First-principles data

We ran vdW-DF2 on Al<sub>3</sub>Ga<sub>5</sub>C<sub>2</sub>O<sub>8</sub> (space group P1, #1) and found that its Al<sub>4</sub>CO<sub>4</sub>–Ga<sub>4</sub>CO<sub>4</sub> mixing energy (Cmc21 endmembers as reference) is -7.215 meV per atom.